Calculations on ordered MoGa$_{0.75}$Al$_{4.25}$ [P321, no. 150] with DFT-r2SCAN yield a shear modulus G of 103 GPa and an elastic modulus of 245 GPa.
With DFT-PBEsol, we obtain for KRb3F8 [Immm] a maximum zone-centre vibrational frequency of the computational cell of 424.9 cm-1.
With DFT-r2SCAN, we obtain for TlPd$_{2}$Li [I4/mmm, no. 139] a perceptual lightness L* of 82, an a* of 0.00, a CIELAB yellow-blue coordinate b* of 10 and a CIELAB chroma C* of 10.
With r²SCAN+rVV10, we obtain for H2TeO4 [P21/c] a H-site V$_{zz}$ of 3.59 ×10²¹ V/m², a H-site field-gradient asymmetry parameter of 0.11, a magnitude of C$_{Q}$(H) of 0.248 MHz, a maximum hydrogen nuclear quadrupole resonance (NQR) frequency of 0.193 MHz, a Te-site V$_{zz}$ of -10.9 ×10²¹ V/m² and a Te-site field-gradient asymmetry parameter of 0.25.
Calculations on C$_{10}$H$_{8}$AgClN$_{2}$ [C2/c, no. 15] with r²SCAN+rVV10 yield a calculated direct gap E$_{g}$^dir of 1.64 eV.
With DFT-r2SCAN, we obtain for Ca2Pd4CuSb3 [P-4m2] an ε$_{1}$ at 633 nm of -4.3 and an Im(ε) at 633 nm of 11.
With DFT-r2SCAN, we obtain for Be$_{3}$SrO$_{4}$ [P6$_{3}$22, no. 182] a heat of formation of -2.99 eV atom⁻¹.
Calculations on Pt$_{2}$Y$_{3}$Ge$_{4}$ [C2/m, no. 12] with DFT-r2SCAN (remark: metallic, and in good metals electrons carry most of the heat) yield a B/G of 2.02, a longitudinal sound velocity of 4.53 km/s, a S-wave velocity V$_{S}$ of 2.47 km/s, a Debye sound velocity v$_{D}$ of 2.76 km/s, a Θ$_{D}$ of 299 K and a minimal lattice thermal conductivity (k$_{min}$) of 0.70 W/m·K.